Task: estimate the HSE result for orthorhombic BaI2.
Answer: magnetic moment 0.00 μB/formula unit

Task: estimate the r²SCAN+rVV10 result for Tl2BaCl4 (I4/mmm).
Answer: magnetic moment 0.00 μB/formula unit